DFT results

| crystal | space group | method | result |
|---|---|---|---|
| RbPb2Sn2 | I4/mmm | r2SCAN+rVV10 | unit cell volume (Z = 2) 346.8 Å³ |
| WTeS6 | P4/mmm | PBEsol | volume of the conventional unit cell 229.2 Å³; number of formula units Z 1 |
| barium tantalum molybdenum oxide Ba2TaMoO6 | Fm-3m | r2SCAN+U | volume of the unit cell (Z = 4) 558.0 Å³ |
| Al3N2P | P3m1 | SevenNet-l3i5 (machine-learned potential) | cell volume 80.04 Å³; number of formula units Z 1 |
| K2AgAl13Te20 | P1 | r2SCAN+rVV10 | unit cell volume (Z = 1) 1174 Å³; volume per atom 32.62 Å³ |
| delafossite CuFeO2 | - | PBE+U | cell volume (hexagonal axes, Z = 3) 142.4 Å³ |
| Ti6CN3 | P2_1/m | r2SCAN | volume of the conventional unit cell 222.8 Å³; number of atoms in the cell 20; volume per atom 11.14 Å³ |
| sodium lithium telluride NaLiTe | F-43m | r2SCAN | volume of the conventional unit cell (Z = 4) 291.2 Å³ |